crystal  symmetry  functional  permittivity at 633 nm (ε1)  permittivity at 633 nm (ε2)
VCrZn4  F-43m  DFT-r2SCAN  18  26
Mg6Ni7Al16  Fm-3m  DFT-r2SCAN  -5.7  28
AuCu2Si  Pmm2  DFT-r2SCAN  -16  15
Rh3Ta  R-3m  DFT-r2SCAN  15  24
SnAlSc4N  Cmcm  DFT-r2SCAN  2.3  14
SnNi5Si  P4/mmm  DFT-r2SCAN  -10  17
Au2Pt2Y5  Cmce  DFT-r2SCAN  -6.4  18
Ag4Cu5  I4/mmm  DFT-r2SCAN  -14  5.5
Ti4RhCu  Cmmm  DFT-r2SCAN  -2.3  32
InMnRh2  P4/mmm  DFT-r2SCAN  0.80  17
HoCuP2  P4/nmm  DFT-r2SCAN  3.0  11
LaPtBi (lanthanum platinum bismuthide)  P6_3mc  r²SCAN+rVV10  4.5  28